When the (10-11) surface of Zr2WOs3 in #166 is calculated with r²SCAN, the specific surface energy is 2.8 J/m2. When the (010) surface of Nd3ZnN in #62 is calculated with r²SCAN (remark: on the Nd side of (010), next to Nd), the r2SCAN energy of H2 fragments coadsorbed on neighboring sites is -1.79 eV. We ran r2SCAN+rVV10 on the (11-5) surface of SbSe2 in #12 and found that its specific surface energy is 0.4 J/m2. When the hexagonal CdS (10-10)/orthorhombic BaTiO3 (100) heterojunction is calculated with r2SCAN+rVV10 with HSE06 band edges, the valence band offset (film relative to the substrate) is 1.61 eV and the conduction band offset (film relative to the substrate) is 0.29 eV. When Co5PdPt2 in #139 is calculated with r²SCAN, the occupation n_3d per Co atom is 7.7, the barycentre of the filled part of the Co 3d band referenced to the Fermi energy is -2.73 eV, the occupation n_4d per Pd atom is 9.3, the barycentre of the filled part of the Pd 4d band referenced to the Fermi energy is -3.79 eV, the occupation n_5d per Pt atom is 9.0 and the barycentre of the filled part of the Pt 5d band referenced to the Fermi energy is -3.86 eV. We ran HSE on Sr3UO6 (tristrontium uranate) in #14 and found that its ε_∞ is 3.54, its index of refraction is 1.88, its birefringence is 0.031, its sub-gap reflectivity R is 0.094 and its electronic polarizability is 17.7 Å³ per formula unit. We ran r²SCAN on Ti6NbPd5 in Immm and found that its average volume per atom is 16 Å³/atom. We ran r²SCAN on Sr2CaAlGe2 in #72 and found that its D(E_F) is 0.37 per eV per atom. When valence-band holes in TiSe5 in #63 is calculated with r2SCAN+SOC (remark: The undoped crystal's own electrons and holes change the coefficient by 10 μV/K or more up to 10¹⁹ per cm³ at 300 K, up to 10¹⁹ at 600 K and up to 10²⁰ at 900 K, and the second set's often at heavier doping and lower temperature too. Those values, of which some even have their sign reversed, hang on the gap, and on giving electrons and holes the same relaxation time. r2SCAN usually makes a gap too narrow), the maximum power factor divided by relaxation time at 600 K with a Seebeck coefficient magnitude of at least 100 μV/K is 13 ×10¹⁰ W/(m K² s). When Mg2Cd4ZnTe7 in #160 is calculated with vdW-DF-C09 (remark: doubtful: it includes the strain energy of another functional's geometry), the E_form is -0.4 eV per atom. When Y5SnTe4 in #87 is calculated with r2SCAN+rVV10, the free-carrier plasma energy without interband screening is 4.34 eV, the lowest principal unscreened plasma frequency is 4.16 eV, the lowest plasmon energy is 15.65 eV, the fraction of incident sunlight absorbed by an opaque specimen is 56 %, the visible light transmittance of a 10 nm film is 46 % and the hyperbolic bandwidth is 0.00 eV. When CaLa3N4 in #221 is calculated with r²SCAN, the imaginary part of the interband dielectric function at 3 eV is 2.4 and the imaginary part of the interband dielectric function at 5 eV is 4.6. When Na5H29I2O24 in #2 is calculated with HSE, the calculated band-gap energy is 3.9 eV. When BaNi(SO4)2 in C2/m is calculated with r2SCAN+U, the splitting between the top valence band and the next same-spin band is 0.06 eV. We ran r²SCAN on Ba2CdRuO6 in #12 and found that its Ba-site V_zz is -0.76 ×10²¹ V/m², its electric field gradient asymmetry η at the barium nucleus is 0.87, its magnitude of C_Q(Ba) is 4.33 MHz, its frequency of the uppermost Ba NQR line is 2.42 MHz, its Cd-site V_zz is 0.26 ×10²¹ V/m² and its electric field gradient asymmetry η at the cadmium nucleus is 0.25. We ran r2SCAN+rVV10 with HSE06 band edges on trigonal Se (10-10) contacted by orthorhombic TaNi3 (001) (remark: this method failed a lab check: a barrier's change between two metals on one substrate) and found that its electron barrier height is 1.11 eV and its hole barrier height is 0.47 eV. We ran r2SCAN+U on CeMoO4Cl in #14 and found that its energy above the convex hull is 0.0 meV atom⁻¹ and its theoretical density is 5.03 g/cc. We ran r²SCAN on HP-bismuth oxide and found that its ab-plane hole mass is 6.0 m0 and its m_h* along c is 0.78 m0. When LiCdBO3 (lithium cadmium borate) in #2 (300 K) is calculated with r²SCAN, the third-order force as a percentage of the second-order force for classical thermal displacements is 16, the percentage contribution of four-phonon processes to the scattering of heat-carrying phonons is 12 and the 100 × κ_C/(κ_P + κ_C) is 4. We ran HSE06@PBE on AlBN2 in #156 and found that its calculated E_g (direct) is 6.603 eV. We ran r²SCAN on V4AuC2S in #187 and found that its bulk modulus B_0 is 204 GPa. We ran r²SCAN on the (10-14) surface of NaN3 in R-3m (ending in N over NaN) and found that its surface relaxation Δz of the outer N atoms (relative to the slab center, outward positive) is -0.33 Å. When MgCdZnO3 in #156 is calculated with MN15-L (remark: doubtful), the orientationally averaged effective hole mass (harmonic average) is 0.674 m0. When non-crystalline Al25Ti12.5O62.5 is calculated with r2SCAN+rVV10 (remark: a learned potential made the glass), the average Al Born effective charge Z* is 3.03 e, the average O Born effective charge Z* is -2.08 e and the average Ti Born effective charge Z* is 4.37 e.